* wurtzite GaN (P63mc), interstitial Pd: HSE (remark: further charges may be stable) avg. phonon energy (e⁻ capture at q = +1) 61 meV